We ran r2SCAN + spin-orbit coupling on p-type carriers in BiSb3Te6 (R-3m) (remark: The undoped crystal's own electrons and holes change the coefficient by 10 μV/K or more up to 10¹⁸ per cm³ at 300 K, up to 10¹⁹ at 600 K and up to 10²⁰ at 900 K, and the second set's often at heavier doping and lower temperature too. Those values hang on the gap, and on giving electrons and holes the same relaxation time. r2SCAN usually makes a gap too narrow. HSE06 gives these bands a gap of 0.14 eV) and found that its Seebeck coefficient S at room temperature and doping concentration 1e+18 cm⁻³ is 220 μV/K, its Seebeck coefficient S at room temperature and doping concentration 1e+19 cm⁻³ is 288 μV/K, its Seebeck coefficient S at room temperature and doping concentration 1e+20 cm⁻³ is 119 μV/K and its Seebeck coefficient S at room temperature and doping concentration 1e+21 cm⁻³ is 26 μV/K.

When Ca3PuO6 (R-3) is calculated with DFT-r2SCAN, the closest Pu–O contact distance is 2.06 Å and the closest Ca–O contact distance is 2.30 Å.

When the potassium calcium copper bromide K2CaCuBr5 (Cmc2_1) is calculated with r2SCAN+rVV10, the average net Bader charge per K atom is 0.84 e, the average net Bader charge per Ca atom is 1.55 e, the average net Bader charge per Cu atom is 0.50 e and the average net Bader charge per Br atom is -0.75 e.

When TiPt5Be4 (P4/mmm) is calculated with DFT-r2SCAN, the average net Bader charge per Ti atom is 1.42 e, the average net Bader charge per Pt atom is -1.59 e and the average net Bader charge per Be atom is 1.63 e.

When the strontium copper plutonium nitride SrCuPu2N4 (Cmcm) is calculated with DFT-HSE06, the theoretical band gap in one spin channel is 2.76 eV.

When BiClTe on PtS2 is calculated with r2SCAN+rVV10 with HSE06 band edges (remark: this method failed a lab check: barrier for holes), the valence band offset of PtS2 with respect to BiClTe is -0.866 eV.

When the Ba-Sr-Au compound BaSrAu3 (Cmcm) is calculated with DFT-r2SCAN, the 44 component of the elastic stiffness tensor in Voigt notation is 18.8 GPa, the 55 component of the elastic stiffness tensor in Voigt notation is 26.3 GPa and the 66 component of the elastic stiffness tensor in Voigt notation is 16.8 GPa.

We ran DFT-HSE06 on CdH12TeO9 (R3) (at 1.5 GPa) and found that its theoretical lowest direct band-gap energy E_dir is 5.977 eV.

We ran r2SCAN+rVV10 on Rb2PoCl6 (Fm-3m) and found that its mean Bader basin volume V_Bader of Rb is 28.9 Å³, its mean Bader basin volume V_Bader of Po is 18.0 Å³ and its mean Bader basin volume V_Bader of Cl is 32.2 Å³.

We ran r2SCAN+rVV10 shifted to the HSE06 gap on the rubidium potassium gold oxide Rb2KAuO2 (Pnnm) and found that its refractive index at 589 nm for light polarized along a is 1.95, its b-axis refractive index at 589 nm is 1.94 and its refractive index along the c axis at 589 nm is 1.87.

When the tetragonal PbClF (001)/rhombohedral RbYS2 (0001) interface is calculated with r2SCAN+rVV10, the work of separation is 0.206 J m⁻², the minimum atom–atom distance between film and substrate is 3.44 Å and the interface dipole barrier is 1.77 eV.

When the rubidium scandium fluoride RbSc3F10 (Pmma) is calculated with DFT-r2SCAN, the shear modulus is 33.4 GPa, the elastic modulus is 80.4 GPa, the Poisson's ratio is 0.20, the density is 3.43 g/cm³, the bulk modulus is 40.5 GPa and the elastic anisotropy index Aᵁ is 2.2.

We ran DFT-HSE06 on the magnesium gold fluoride MgAu2F8 (P2_1/c) and found that its theoretical E_g^dir is 4.20 eV, its theoretical band gap with SOC is 4.07 eV and its theoretical spin-orbit-corrected direct band-gap energy is 4.10 eV.

When a dilute Cu impurity in platinum indium phosphide Pt5InP (P4/mmm) is calculated with DFT-r2SCAN (remark: it replaces In), the ΔH_sol at saturation is -0.11 eV and the relaxation volume ΔV_rel is -6.5 Å³ per solute atom.

When the gallium aluminum selenide Ga3AlSe4 (P6_3mc) (at 300 K) is calculated with r2SCAN+rVV10, the frequency at which the normalised accumulated lattice thermal conductivity reaches 50% is 58 cm^-1 and the frequency at which the normalised accumulated lattice thermal conductivity reaches 90% is 107 cm^-1.

When Dy2Ni12P7 (P-6) is calculated with DFT-r2SCAN, the closest Ni–P contact distance is 2.13 Å and the closest Dy–P contact distance is 2.85 Å.

When the lead erbium copper selenide PbErCuSe3 (Pnma) is calculated with DFT-r2SCAN, the RMS atomic displacement (Cu, a axis, 298 K) is 0.119 Å, the root-mean-square displacement of copper atoms along b at 298 K is 0.133 Å, the rms thermal displacement of Cu atoms parallel to c at 298 K is 0.138 Å, the RMS atomic displacement (Se, a axis, 298 K) is 0.102 Å, the root-mean-square displacement of selenium atoms along b at 298 K is 0.095 Å and the rms thermal displacement of Se atoms parallel to c at 298 K is 0.102 Å.

When the Sr-Ca-Au compound Sr2Ca2Au (C2/m) is calculated with DFT-r2SCAN, the hull distance is 72 meV atom⁻¹, the E_coh per atom is 2.56 eV/atom, the density is 3.63 g/cm³ and the spin-orbit-corrected formation energy per atom is -0.328 eV/atom.

When argutite (germanium(IV) oxide) is calculated with DFT (LDA), the bulk modulus K is 252 GPa. In experiments on it, the bulk modulus is 258 GPa (argutite, isothermal).

We ran r2SCAN with HSE06 band edges on Cu on Bi's site in Bi2CuSbO6 (P21/c) (remark: further charges may be stable) and found that its E(0/-1) - E_VBM is 0.65 eV, its E_CBM - E(0/-1) is 2.23 eV, its E(-1/-2) - E_VBM is 1.49 eV, its E_CBM - E(-1/-2) is 1.39 eV, its E(-2/-4) - E_VBM is 2.11 eV and its E_CBM - E(-2/-4) is 0.77 eV.

We ran r2SCAN with HSE06 band edges on substitutional germanium on the phosphorus site (GeP) in calcium aluminum phosphide Ca5Al2P6 (Pbam) (site 4h at 0.01 0.41 0.5) and found that its E(+1/0) - E_VBM is 0.19 eV, its E_CBM - E(+1/0) is 1.00 eV, its E(0/-1) - E_VBM is 0.67 eV and its E_CBM - E(0/-1) is 0.52 eV.

We ran r2SCAN with HSE06 band edges on substitutional nitrogen on the oxygen site (NO) in bixbyite dysprosium sesquioxide (remark: 4f levels left out) and found that its E(+3/+2) - E_VBM is 1.09 eV, its E_CBM - E(+3/+2) is 4.39 eV, its E(0/-1) - E_VBM is 2.41 eV and its E_CBM - E(0/-1) is 3.08 eV.

When C2/c NdB3O6(10-1) on P21/c Bi2O3(10-1) is calculated with r2SCAN+rVV10 with HSE06 band edges (remark: 4f levels left out), the valence band offset of NdB3O6 with respect to Bi2O3 is -1.90 eV and the conduction band offset of NdB3O6 with respect to Bi2O3 is 2.49 eV.

We ran DFT-r2SCAN on the Pr-Mn-Al compound PrMn4Al8 (I4/mmm) and found that its bulk modulus K is 91 GPa.

When Rh5As4P (Pnma) is calculated with r2SCAN+rVV10, the net spin moment is 0.00 μB per atom.

When the magnesium mercury telluride MgHg4Te5 (I-4m2) is calculated with r2SCAN+rVV10, the mean Bader basin volume V_Bader of Mg is 7.7 Å³, the mean Bader basin volume V_Bader of Hg is 29.9 Å³ and the mean Bader basin volume V_Bader of Te is 43.4 Å³.

We ran r2SCAN+rVV10 on amorphous In95Zn5 oxide (remark: a learned potential made the glass; this method failed its lab check; its conductivities tend to be low) and found that its κ_AF at 100 K is 0.456 W/(m K), its κ_AF at 150 K is 0.595 W/(m K), its κ_AF at 200 K is 0.691 W/(m K), its κ_AF at 250 K is 0.755 W/(m K), its κ_AF at 400 K is 0.850 W/(m K) and its κ_AF at 500 K is 0.877 W/(m K).

We ran DFT-r2SCAN on the rubidium ruthenium fluoride Rb3RuF6 (P-1) and found that its average net Bader charge per Rb atom is 0.91 e, its average net Bader charge per Ru atom is 1.78 e and its average net Bader charge per F atom is -0.75 e.

We ran r2SCAN+rVV10 on substitutional gallium on the indium site (GaIn) in Zr-In-Pb compound Zr5InPb3 (P6_3/mcm) (1 in 4) and found that its near-Fermi-level density of states (DOS, window half-width ≈ 0.4 eV) is 0.623 states/eV per atom.

We ran DFT-HSE06 on the manganese scandium fluoride MnScF7 (P2_1) and found that its theoretical energy gap is 4.72 eV.

When Rh2Ni2TiHf2As4 (Pm) (at 300 K) is calculated with DFT-r2SCAN, the frequency ω at which the normalized cumulative κ_L of 100 nm grains reaches 50% is 56 cm^-1 and the frequency ω at which the normalized cumulative κ_L of 100 nm grains reaches 90% is 104 cm^-1.

When the barium calcium bismuth oxide Ba2CaBiO5 (Cmc2_1) is calculated with DFT-r2SCAN, the interband part of Im ε(ω) at a photon energy of 3 eV is 0.73 and the interband part of Im ε(ω) at a photon energy of 5 eV is 2.7.